DFT results

formula & symmetry & case & theory & result \\
\hline
MgUB2O7 & No. 57 & 600 K & r²SCAN & cubic force at classical thermal amplitudes (% of harmonic) 20 \\
γ-Fe2WO6 & - & 600 K & r2SCAN+U & cubic force at classical thermal amplitudes (% of harmonic) 21; % of heat-carrying phonon scattering from 4ph processes 12; coherence contribution to lattice thermal conductivity in percent 34 \\
Sr6MnN5 & No. 193 & 600 K & r²SCAN & cubic force at classical thermal amplitudes (% of harmonic) 25; % of heat-carrying phonon scattering from 4ph processes 16; coherence contribution to lattice thermal conductivity in percent 29 \\
NaSm3GeS7 & No. 173 & 600 K & r²SCAN & cubic force at classical thermal amplitudes (% of harmonic) 24; % of heat-carrying phonon scattering from 4ph processes 9; coherence contribution to lattice thermal conductivity in percent 23 \\
Y2MnSe4 & No. 227 & 300 K & r2SCAN+rVV10 & cubic force at classical thermal amplitudes (% of harmonic) 20; % of heat-carrying phonon scattering from 4ph processes 9; coherence contribution to lattice thermal conductivity in percent 5 \\
Al2Sn(BO3)2F2 & No. 141 & 600 K & r²SCAN & cubic force at classical thermal amplitudes (% of harmonic) 17; % of heat-carrying phonon scattering from 4ph processes 12; coherence contribution to lattice thermal conductivity in percent 32 \\
TeO2 (tellurium(IV) oxide) & No. 5 & 300 K & r²SCAN & cubic force at classical thermal amplitudes (% of harmonic) 15; % of heat-carrying phonon scattering from 4ph processes 18; coherence contribution to lattice thermal conductivity in percent 21 \\
CaIrO3-type magnesium metasilicate & - & 300 K & r²SCAN & cubic force at classical thermal amplitudes (% of harmonic) 10; % of heat-carrying phonon scattering from 4ph processes 11; coherence contribution to lattice thermal conductivity in percent 4 \\
BaRhSbO6 & No. 149 & 600 K & r²SCAN & cubic force at classical thermal amplitudes (% of harmonic) 22; % of heat-carrying phonon scattering from 4ph processes 12; coherence contribution to lattice thermal conductivity in percent 13 \\
Hf2S (dihafnium sulfide) & No. 194 & 300 K & r²SCAN & cubic force at classical thermal amplitudes (% of harmonic) 15; % of heat-carrying phonon scattering from 4ph processes 10; coherence contribution to lattice thermal conductivity in percent 0.00 \\
spodiosite-type Ca2(AsO4)Cl & - & 300 K & r²SCAN & cubic force at classical thermal amplitudes (% of harmonic) 16; % of heat-carrying phonon scattering from 4ph processes 9; coherence contribution to lattice thermal conductivity in percent 20 \\
ordered Mg0.5Hg0.5SnAs2 & No. 82 & 300 K & r2SCAN+rVV10 & cubic force at classical thermal amplitudes (% of harmonic) 19; % of heat-carrying phonon scattering from 4ph processes 26; coherence contribution to lattice thermal conductivity in percent 3 \\
MoO3 (molybdic oxide) & No. 173 & 600 K & r²SCAN & cubic force at classical thermal amplitudes (% of harmonic) 20; % of heat-carrying phonon scattering from 4ph processes 11; coherence contribution to lattice thermal conductivity in percent 12 \\
Ni2GaSeS2 & No. 1 & 600 K & r²SCAN & cubic force at classical thermal amplitudes (% of harmonic) 30; % of heat-carrying phonon scattering from 4ph processes 22; coherence contribution to lattice thermal conductivity in percent 14 \\
Gd4B4O11F2 & No. 15 & 300 K & r²SCAN & cubic force at classical thermal amplitudes (% of harmonic) 12; % of heat-carrying phonon scattering from 4ph processes 10; coherence contribution to lattice thermal conductivity in percent 28 \\
MnAlCr2Se6 & No. 146 & 300 K & r²SCAN & cubic force at classical thermal amplitudes (% of harmonic) 19; % of heat-carrying phonon scattering from 4ph processes 4; coherence contribution to lattice thermal conductivity in percent 4 \\